Calculated properties

| Formula | Symmetry | Functional | Result |
|---|---|---|---|
| NaScTe2 | P-3m1 | MS2 | cell volume 115.5 Å³; number of atoms in the cell 4 |
| B2 CoFe | - | DFT-PBE | cell volume 23.16 Å³; number of atoms in the cell 2; volume per atom 11.58 Å³ |
| zinc-blende GaP | - | DFT-PBEsol | cell volume 160.9 Å³; number of formula units Z 4 |
| BaGe2 | P6/mmm | DFT-r2SCAN | cell volume 85.02 Å³; number of formula units Z 1 |
| Fe2ZrSi2 | I4/mmm | DFT (LDA) | cell volume 131.3 Å³; number of atoms in the cell 10 |
| Ti4Co2Al5Ga | I4/mmm | DFT-HSE06 | cell volume 346.9 Å³; number of atoms in the cell 24 |
| KTaF6 | R-3 | rev-vdW-DF2 | cell volume (hexagonal axes, 24 atoms) 563.7 Å³ |
| SrSc2S4 | Cmcm | DFT-HSE06 | cell volume (28 atoms) 605.9 Å³ |
| Sc2Nb2O7 | Fd-3m | MACE-MPA-0 (machine-learned potential) | cell volume 1011 Å³; number of atoms in the cell 88; volume per atom 11.49 Å³ |
| CdGeSe2 | P4mm | DFT (LDA) | cell volume 85.97 Å³; number of atoms in the cell 4 |
| LaPdGeSi2 | I4mm | DFT-r2SCAN | cell volume 190.8 Å³; number of formula units Z 2 |
| La2MnCu3Ge4 | P-4m2 | DFT-r2SCAN | cell volume 185.8 Å³; number of formula units Z 1 |
| Pd2HfTe2 | I-42d | r2SCAN+rVV10 | cell volume (Z = 4) 488.2 Å³ |
| SrTa2O6 | C2/m | MACE-MPA-0 (machine-learned potential) | cell volume (18 atoms) 272.0 Å³ |
| GeSiC2 | P3m1 | DFT-PBE | cell volume 136.0 Å³; number of formula units Z 3 |
| KNb(BO3)2 | R-3 | r2SCAN+rVV10 | cell volume (hexagonal axes, 30 atoms) 366.3 Å³ |
| LiBaAs | P-6m2 | PET-MAD-S 1.6 (machine-learned potential) | cell volume (3 atoms) 81.78 Å³ |
| CsAgSe | P6_3/mmc | HSE06+D3 | cell volume 183.2 Å³; number of formula units Z 2; volume per atom 30.53 Å³ |
| BiAlO3 | P4mm | MACE-MPA-0 (machine-learned potential) | cell volume 61.88 Å³; number of formula units Z 1 |
| InTeAt | P2_1/c | r2SCAN+rVV10 | cell volume 485.5 Å³; number of formula units Z 4; volume per atom 40.46 Å³ |
| orthorhombic perovskite ScVO3 | - | DFT-r2SCAN | cell volume 205.0 Å³; number of formula units Z 4 |
| CoNiCu3Al5 | P4mm | r2SCAN+rVV10 | cell volume (10 atoms) 122.7 Å³ |
| ScFeCo2 | R-3m | DFT-PBE | cell volume (hexagonal axes, Z = 9) 485.6 Å³ |
| LiSrPd | Immm | DFT-r2SCAN | cell volume (Z = 4) 299.0 Å³ |